Simulation summary

formula	space group	theory	result
MgHg2CdS4	I-42m	r2SCAN+rVV10	highest phonon frequency 365 cm-1; highest longitudinal phonon frequency at gamma 365 cm-1; mean phonon frequency 180 cm-1; Debye temperature of the mean phonon frequency 346 K; widest phonon gap 47 cm-1; zero point energy 33.6 meV/atom
Ba4Mn3ZrO12	R-3m	r2SCAN+U	highest phonon frequency 791 cm-1; mean phonon frequency 329 cm-1; Debye temperature of the mean phonon frequency 632 K; widest phonon gap 26 cm-1; zero point energy 61.2 meV/atom; isochoric specific heat at 298 K 0.395 J/(g K)
GaAl2VO6	R3	r2SCAN+U	highest phonon frequency 783 cm-1; highest longitudinal phonon frequency at gamma 783 cm-1; mean phonon frequency 437 cm-1; Debye temperature of the mean phonon frequency 837 K; widest phonon gap 14 cm-1; zero point energy 81.2 meV/atom
Rb2SrV4O12	P4/nbm	r2SCAN	highest phonon frequency 1035 cm-1; highest longitudinal phonon frequency at gamma 1026 cm-1; mean phonon frequency 362 cm-1; Debye temperature of the mean phonon frequency 695 K; widest phonon gap 111 cm-1; zero point energy 67.4 meV/atom
CdZn4Te4S	Imm2	r2SCAN+rVV10	highest phonon frequency 319 cm-1; highest longitudinal phonon frequency at gamma 319 cm-1; mean phonon frequency 138 cm-1; Debye temperature of the mean phonon frequency 265 K; widest phonon gap 42 cm-1; zero point energy 25.7 meV/atom
CdGe2O5	P-1	r2SCAN	highest phonon frequency 888 cm-1; mean phonon frequency 388 cm-1; Debye temperature of the mean phonon frequency 744 K; widest phonon gap 48 cm-1; zero point energy 72.2 meV/atom; isochoric specific heat at 298 K 0.434 J/(g K)
AgMg2InS4	Cm	r2SCAN	highest phonon frequency 407 cm-1; highest longitudinal phonon frequency at gamma 407 cm-1; mean phonon frequency 207 cm-1; Debye temperature of the mean phonon frequency 397 K; widest phonon gap 0 cm-1; zero point energy 38.5 meV/atom
Rb2BaPt2(CN)8	P4/mmm	r2SCAN	highest phonon frequency 2230 cm-1; mean phonon frequency 496 cm-1; Debye temperature of the mean phonon frequency 952 K; widest phonon gap 1649 cm-1; zero point energy 92.3 meV/atom; isochoric specific heat at 298 K 0.430 J/(g K)
MgCu2-type SrPt2	-	r2SCAN	highest phonon frequency 190 cm-1; mean phonon frequency 111 cm-1; Debye temperature of the mean phonon frequency 213 K; widest phonon gap 0 cm-1; zero point energy 20.7 meV/atom; isochoric specific heat at 298 K 0.153 J/(g K)
BaYAuTe3	P21/m	r2SCAN+rVV10	highest phonon frequency 192 cm-1; highest longitudinal phonon frequency at gamma 192 cm-1; mean phonon frequency 92 cm-1; Debye temperature of the mean phonon frequency 176 K; widest phonon gap 0 cm-1; zero point energy 17.0 meV/atom
discandium carbide	P-3m1	r2SCAN	highest phonon frequency 586 cm-1; mean phonon frequency 300 cm-1; Debye temperature of the mean phonon frequency 576 K; widest phonon gap 62 cm-1; zero point energy 55.9 meV/atom; isochoric specific heat at 298 K 0.607 J/(g K)
Dy2Cu(SO4)2(TeO3)2	P-1	r2SCAN	highest phonon frequency 1247 cm-1; highest longitudinal phonon frequency at gamma 1247 cm-1; mean phonon frequency 424 cm-1; Debye temperature of the mean phonon frequency 814 K; widest phonon gap 215 cm-1; zero point energy 78.9 meV/atom
BaCl2·H2O	Pnma	r2SCAN	highest phonon frequency 3749 cm-1; highest longitudinal phonon frequency at gamma 3749 cm-1; mean phonon frequency 662 cm-1; Debye temperature of the mean phonon frequency 1269 K; widest phonon gap 1924 cm-1; zero point energy 123.1 meV/atom
Sr2Al(CO3)F5	P21/c	r2SCAN	highest phonon frequency 1543 cm-1; highest longitudinal phonon frequency at gamma 1543 cm-1; mean phonon frequency 405 cm-1; Debye temperature of the mean phonon frequency 777 K; widest phonon gap 319 cm-1; zero point energy 75.3 meV/atom
Y2TeO6	P21/c	r2SCAN	highest phonon frequency 745 cm-1; highest longitudinal phonon frequency at gamma 745 cm-1; mean phonon frequency 368 cm-1; Debye temperature of the mean phonon frequency 706 K; widest phonon gap 22 cm-1; zero point energy 68.4 meV/atom
PbFeGe3O7(OH)2·H2O	P21/m	r2SCAN+U	highest phonon frequency 3524 cm-1; highest longitudinal phonon frequency at gamma 3524 cm-1; mean phonon frequency 652 cm-1; Debye temperature of the mean phonon frequency 1250 K; widest phonon gap 1846 cm-1; zero point energy 121.2 meV/atom